Calculated properties

With r2SCAN + spin-orbit coupling, we obtain for CaHCl2 [C2/m] a spin splitting ΔE<sub>VB</sub> of 0.00 meV, a VB spin-splitting coefficient α of 0.00 eV Å, a conduction-band spin splitting of 0.00 meV and a CB spin-splitting coefficient α of 0.00 eV Å.